| Formula | Symmetry | Method | Calculated VBM–CBM gap [eV] |
|---|---|---|---|
| Ar4CsKSe | P-6m2 | HSE | 2.5 |
| KAlW2O8 | P-3m1 | r²SCAN | 5.2 |
| KBiZn2Te4 | P-3m1 | HSE06 with spin-orbit coupling | 1.0 |
| Ac2BiSb | R-3m | r2SCAN+rVV10 | 0.0 |
| ordered PbSe0.25S0.75 | R-3m | HSE | 0.8 |
| titanium orthosilicate | Cmmm | r²SCAN | 1.5 |
| FrRbO | F-43m | r2SCANh | 2.0 |
| CaLuNi2Ge4 | Amm2 | r²SCAN | 0.0 |